Calculated properties

We ran PBEsol on Sr4Cr2C in I41/amd (remark: not the ground state) and found that its cell volume (28 atoms) is 890.1 Å³ and its volume per atom is 31.79 Å³. We ran r2SCAN+rVV10 on monoclinic CuF2 in P21/c and found that its cell volume V (Z = 2) is 67.68 Å³. We ran PET-MAD-S 1.6+D3(BJ) (machine-learned potential) on FrLuS$_2$ in P6$_3$/mmc, No. 194 and found that its cell volume (8 atoms) is 225.4 Å³. We ran r2SCAN on Sr$_2$ScOsO$_6$ in P2$_1$/c, No. 14 and found that its conventional cell volume (20 atoms) is 255.2 Å³. When Pd$_2$Ge$_3$ in P6$_3$/mmc, No. 194 is calculated with HSE06, the cell volume V is 174.9 Å³, the number of atoms in the cell is 10 and the volume per atom is 17.49 Å³. When TiMnSn$_4$ in P6$_2$22, No. 180 is calculated with PBE, the unit cell volume is 389.0 Å³ and the number of atoms in the cell is 18. We ran r2SCAN+rVV10 on KSrPSe3S in Pnma and found that its cell volume V is 801.6 Å³ and its number of formula units Z is 4. We ran PBE on ScBN$_2$ in P4/mmm, No. 123 and found that its volume of the unit cell is 37.65 Å³, its number of atoms in the cell is 4 and its volume per atom is 9.412 Å³. When Gd3ScS in Pm-3m is calculated with MACE-MPA-0 (machine-learned potential), the unit-cell volume is 151.0 Å³, the number of atoms in the cell is 5 and the volume per atom is 30.20 Å³. When MoSi$_3$C$_4$ in P3m1, No. 156 is calculated with MACE-MPA-0 (machine-learned potential), the unit cell volume (8 atoms) is 88.09 Å³. When Mn$_2$CuZn$_6$ in P6/mmm, No. 191 is calculated with r2SCAN, the volume of the conventional unit cell (9 atoms) is 124.8 Å³ and the volume per atom is 13.87 Å³. We ran HSE12s on Hf$_6$NiSb$_2$ in P$\bar{6}$2m, No. 189 and found that its cell volume V is 185.1 Å³ and its number of atoms in the cell is 9.